DFT results

crystal & symmetry & method & result \\
\hline
NaSbOSe & R3m & WC & cell volume (hexagonal axes, 12 atoms) 234.3 Å³ \\
ThSmGe2 & Cmcm & r²SCAN & cell volume V 422.7 Å³; number of atoms in the cell 16; volume per atom 26.42 Å³ \\